Formula; Symmetry; Theory; Result
KH2PO2; C2/c, no. 15; r2SCAN; "gap slope with pressure 81.0 meV/GPa; computed gap slope with log volume -1.34 eV; computed least direct gap slope with log volume -1.34 eV; hydrostatic bulk modulus 16.5 GPa"
C8H10Br2Cl4N6O2Pd; P-1, no. 2; r2SCAN+rVV10; "gap slope with pressure 7.5 meV/GPa; computed gap slope with log volume -0.11 eV; computed least direct gap slope with log volume -0.17 eV; hydrostatic bulk modulus 14.7 GPa"
Sr2YbSbO6; P2_1/c, no. 14; r2SCAN; "gap slope with pressure 8.1 meV/GPa; computed gap slope with log volume -1.21 eV; computed least direct gap slope with log volume -1.17 eV; log moment slope with log volume 0.02; hydrostatic bulk modulus 149 GPa"
Zn2Sn2AsP3; C2, no. 5; r2SCAN; "gap slope with pressure 73.4 meV/GPa; computed gap slope with log volume -5.18 eV; computed least direct gap slope with log volume -5.18 eV; hydrostatic bulk modulus 70.7 GPa"
Y2Zr2S7; Imm2, no. 44; r2SCAN; "gap slope with pressure -34.4 meV/GPa; computed gap slope with log volume 3.36 eV; computed least direct gap slope with log volume 2.73 eV; hydrostatic bulk modulus 97.4 GPa"
MgCdSe2; P-4m2, no. 115; r2SCAN+rVV10; "gap slope with pressure 61.7 meV/GPa; computed gap slope with log volume -3.22 eV; computed least direct gap slope with log volume -3.22 eV; hydrostatic bulk modulus 52.2 GPa"
La2Te2S; Cmc2_1, no. 36; r2SCAN+rVV10; "gap slope with pressure -57.6 meV/GPa; computed gap slope with log volume 2.91 eV; computed least direct gap slope with log volume 2.91 eV; hydrostatic bulk modulus 50.6 GPa"
Ag2Ga2Te3Se; C2; r2SCAN+rVV10; "gap slope with pressure 62.9 meV/GPa; computed gap slope with log volume -3.25 eV; computed least direct gap slope with log volume -3.25 eV; hydrostatic bulk modulus 51.6 GPa"
CaNiH3BP2O10; C2/c, no. 15; r2SCAN+U; "gap slope with pressure 33.4 meV/GPa; computed gap slope with log volume -2.65 eV; computed least direct gap slope with log volume -2.71 eV; log moment slope with log volume -0.01; hydrostatic bulk modulus 79.4 GPa"
SnSe2; Fd-3m, no. 227; r2SCAN+rVV10; "gap slope with pressure -70.4 meV/GPa; computed gap slope with log volume 2.83 eV; computed least direct gap slope with log volume 1.69 eV; hydrostatic bulk modulus 40.2 GPa"
Ag4AlF7; C2/m, no. 12; r2SCAN; "gap slope with pressure -16.6 meV/GPa; computed gap slope with log volume 0.66 eV; hydrostatic bulk modulus 40.0 GPa"
Ag2Se; P4/nmm; r2SCAN+rVV10; "gap slope with pressure -203 meV/GPa; computed gap slope with log volume 6.39 eV; computed least direct gap slope with log volume 6.40 eV; hydrostatic bulk modulus 31.5 GPa"
C2H2BrN3Zn; P2_1/c, no. 14; r2SCAN+rVV10; "gap slope with pressure 30.5 meV/GPa; computed gap slope with log volume -0.44 eV; computed least direct gap slope with log volume -0.76 eV; hydrostatic bulk modulus 14.6 GPa"
BaSb2S4; P2_1/c, no. 14; r2SCAN+rVV10; "gap slope with pressure -74.4 meV/GPa; computed gap slope with log volume 2.47 eV; hydrostatic bulk modulus 33.2 GPa"
SrSiF6; R-3; r2SCAN; "gap slope with pressure 238 meV/GPa; computed gap slope with log volume -3.34 eV; computed least direct gap slope with log volume -3.54 eV; hydrostatic bulk modulus 14.0 GPa"
Co3Al2Si3O12 garnet; -; r2SCAN+U; "gap slope with pressure 7.0 meV/GPa; computed gap slope with log volume -1.32 eV; computed least direct gap slope with log volume -1.32 eV; log moment slope with log volume 0.00; hydrostatic bulk modulus 188 GPa"